First-principles data

Nd2NiMnO6 (P21/c) was studied in a search for hops corrected in HSE06 (with a learned potential, which alone relaxed some or all structures), where its HSE06 diffusion barrier for interstitial copper along the most favourable path equals 0.638 eV. AlGa<sub>3</sub>N<sub>4</sub> (P-43m) (ion: Cu, by: interstitial, directions: 1) was studied in a search for hops corrected in HSE06 (with a learned potential, which alone relaxed some or all structures), where its HSE06 diffusion barrier for interstitial copper along the most favourable path equals 1.64 eV.